{"compound": "GaScO3", "space_group": "C2/m, #12", "method": "DFT (PBE)", "cell volume V [Å³]": 243.7, "number of atoms in the cell": 20}
{"compound": "In3AgAs2Se2", "space_group": "P-4m2, #115", "method": "r2SCAN meta-GGA", "cell volume V [Å³]": 226.6, "number of formula units Z": 1}
{"compound": "Ru6NbTi", "space_group": "P4/mmm, #123", "method": "DFT (PBEsol)", "cell volume V [Å³]": 112.2, "number of formula units Z": 1}
{"compound": "monoclinic WCdSr2O6", "method": "r²SCAN+rVV10", "cell volume V (20 atoms) [Å³]": 270.2}
{"compound": "CaFe2O4", "space_group": "R-3m", "method": "r2SCAN meta-GGA", "cell volume V (hexagonal axes) [Å³]": 259.1, "number of formula units Z": 3}
{"compound": "AgLi", "space_group": "Cmcm, #63", "method": "DFT (PBEsol)", "cell volume V (8 atoms) [Å³]": 127.8}
{"compound": "MgCdSSe", "space_group": "R3m", "method": "PET-MAD-S 1.6 (machine-learned potential)", "cell volume V (hexagonal axes) [Å³]": 308.7, "number of atoms in the cell": 12}
{"compound": "B2 MgAu", "space_group": "Pm-3m", "method": "SCAN", "cell volume V [Å³]": 34.19, "number of atoms in the cell": 2}